r²SCAN gives Fe5Ta4Ti (space group P4/mmm, #123) a states at the Fermi level per eV per atom of its element (Ti 3d) of 0.40, a states at the Fermi level per eV per atom of its element (Ta 5d) of 0.60 and a states at the Fermi level per eV per atom of its element (Fe 3d) of 0.46.
r²SCAN gives ZnPt5Sc2 (space group Pbam, #55) a states at the Fermi level per eV per atom of its element (Sc 3d) of 0.060, a states at the Fermi level per eV per atom of its element (Pt 5d) of 0.036 and a states at the Fermi level per eV per atom of its element (Zn 3d) of 0.003.
r²SCAN gives Ru5ScY2B2 (space group P4/mbm, #127) a states at the Fermi level per eV per atom of its element (Y 4d) of 0.39, a states at the Fermi level per eV per atom of its element (Sc 3d) of 0.45, a states at the Fermi level per eV per atom of its element (Ru 4d) of 1.12 and a states at the Fermi level per eV per atom of its element (B 2p) of 0.26.
r²SCAN predicts that Pa4CdO10 (space group I4/m, #87) has a states at the Fermi level per eV per atom of its element (Cd 4d) of 0.001, a states at the Fermi level per eV per atom of its element (Pa 6d) of 0.044, a states at the Fermi level per eV per atom of its element (Pa 5f) of 1.24 and a states at the Fermi level per eV per atom of its element (O 2p) of 0.017.
r²SCAN predicts that Y2Ir5GeB2 (space group P4/mbm) has a states at the Fermi level per eV per atom of its element (Y 4d) of 0.16, a states at the Fermi level per eV per atom of its element (Ir 5d) of 0.27, a states at the Fermi level per eV per atom of its element (Ge 4s) of 0.090, a states at the Fermi level per eV per atom of its element (Ge 4p) of 0.12 and a states at the Fermi level per eV per atom of its element (B 2p) of 0.079.
r²SCAN predicts that ZnPtBa (space group P63/mmc, #194) has a states at the Fermi level per eV per atom of its element (Ba 5d) of 0.45, a states at the Fermi level per eV per atom of its element (Pt 5d) of 0.13 and a states at the Fermi level per eV per atom of its element (Zn 3d) of 0.006.
r²SCAN predicts that AlPt2Ba (space group Pmmn, #59) has a states at the Fermi level per eV per atom of its element (Ba 5d) of 0.30, a states at the Fermi level per eV per atom of its element (Pt 5d) of 0.15 and a states at the Fermi level per eV per atom of its element (Al 3p) of 0.43.
r²SCAN predicts that Nb4Ga2N (space group Pbam) has a states at the Fermi level per eV per atom of its element (Nb 4d) of 0.64, a states at the Fermi level per eV per atom of its element (Ga 4s) of 0.008, a states at the Fermi level per eV per atom of its element (Ga 4p) of 0.097 and a states at the Fermi level per eV per atom of its element (N 2p) of 0.046.